W2Ru in I4/mmm
functional: PBEsol
conventional cell volume (Z = 2): 90.83 Å³

hexagonal BN in P63mc, no. 186
functional: r2SCAN
volume of the unit cell (Z = 8): 180.3 Å³

Heusler FeCo2Ge in Fm-3m
functional: r2SCAN
cell volume: 186.3 Å³
number of atoms in the cell: 16

orthorhombic Cu2AgIr in Pmm2, no. 25
functional: HSE06
cell volume (4 atoms): 56.18 Å³
volume per atom: 14.05 Å³

tetragonal ScK2Cl5 in P4/mmm, no. 123
functional: WC
volume of the conventional unit cell (Z = 1): 245.7 Å³

Hg2ZnSSe2 in Cm
functional: Stillinger-Weber (force field)
volume of the conventional unit cell (12 atoms): 302.9 Å³

tetragonal WTa3Hf4Si4 in I-42m, no. 121
functional: PBEsol
conventional cell volume: 411.6 Å³
number of formula units Z: 2

cubic K3CsCl4 in Pm-3m, no. 221
functional: PET-MAD-S 1.6 (machine-learned potential)
volume of the unit cell: 279.1 Å³
number of formula units Z: 1

La2RhPt4Ga3 in P-4m2
functional: r2SCAN
cell volume V (Z = 1): 192.2 Å³

tetragonal Zn2RuTi3 in P4/mmm, no. 123
functional: PBEsol
unit cell volume: 87.65 Å³
number of formula units Z: 1

cubic AlPtCu2 in F-43m, no. 216
functional: r2SCAN
cell volume: 209.1 Å³
number of atoms in the cell: 16
volume per atom: 13.07 Å³

orthorhombic ZnLaCd4 in Pmma, no. 51
functional: PBEsol
unit cell volume: 267.4 Å³
number of formula units Z: 2
volume per atom: 22.29 Å³

tetragonal ZrRb2Br6 in I4/m, no. 87
functional: r2SCAN
volume of the conventional unit cell (Z = 2): 627.2 Å³

rhombohedral Au2Sc2C in R-3m, no. 166
functional: PET-OMat-S (machine-learned potential)
unit cell volume (hexagonal axes): 261.4 Å³
number of formula units Z: 3

tetragonal NiPtCo6Fe6 in P4mm, no. 99
functional: EAM (force field)
volume of the conventional unit cell: 160.4 Å³
number of atoms in the cell: 14

tetragonal MoTi4Ge3 in I4/mcm, no. 140
functional: r2SCAN
cell volume V (Z = 4): 501.8 Å³

monoclinic K5Ce2(SO4)6·H2O in Cc, no. 9
functional: r²SCAN+U
cell volume V: 2235 Å³
number of formula units Z: 4

MgTi5 in Cm
functional: r2SCAN
unit cell volume: 216.2 Å³
number of atoms in the cell: 12

chalcopyrite ZnSiP2 in I-42d, no. 122
functional: HSE06+D3
cell volume V: 294.7 Å³
number of atoms in the cell: 16
volume per atom: 18.42 Å³

rhombohedral SnMgN2 in R3m, no. 160
functional: MACE-MPA-0 (machine-learned potential)
volume of the unit cell (hexagonal axes, 12 atoms): 175.4 Å³
volume per atom: 14.62 Å³

rhombohedral Sc3BN4 in R-3m, no. 166
functional: CHGNet 0.3.0 (machine-learned potential)
volume of the conventional unit cell (hexagonal axes): 234.3 Å³
number of atoms in the cell: 24

monoclinic In4Bi3LaO12 in Pm, no. 6
functional: MACE-MPA-0 (machine-learned potential)
volume of the conventional unit cell: 285.5 Å³
number of formula units Z: 1

tetragonal Ba2SeH2 in I4/mmm, no. 139
functional: B1WC
unit-cell volume (10 atoms): 231.6 Å³

GaAsO4 in Cmcm
functional: HSE06
unit cell volume: 270.5 Å³
number of formula units Z: 4

hexagonal Fe2SeTe in P-6m2, no. 187
functional: PET-OMat-S (machine-learned potential)
unit-cell volume: 72.25 Å³
number of atoms in the cell: 4
volume per atom: 18.06 Å³

cubic IrSbTe in P213, no. 198
functional: HSE06+D3
volume of the conventional unit cell: 252.7 Å³
number of atoms in the cell: 12

rhombohedral TaVC2 in R-3m, no. 166
functional: PBE
unit cell volume (hexagonal axes, Z = 3): 122.2 Å³

monoclinic Ru27La8CaSi17C in Cm, no. 8
functional: r2SCAN
unit-cell volume: 1772 Å³
number of atoms in the cell: 108

tetragonal CuAl in P4/nmm, no. 129
functional: EAM (force field)
remark: doubtful: it relaxed to a cell whose proportions differ from the given one's by over 8%
unit cell volume (Z = 2): 57.60 Å³

tetragonal Os3Ta2Y in P4/mmm, no. 123
functional: r2SCAN
unit-cell volume (6 atoms): 104.9 Å³

HfZrNiGeSi in Cm
functional: SevenNet-l3i5 (machine-learned potential)
volume of the unit cell: 326.9 Å³
number of formula units Z: 4
volume per atom: 16.35 Å³

hexagonal RuSi in P63/mmc, no. 194
functional: r2SCAN
conventional cell volume (Z = 2): 56.55 Å³
volume per atom: 14.14 Å³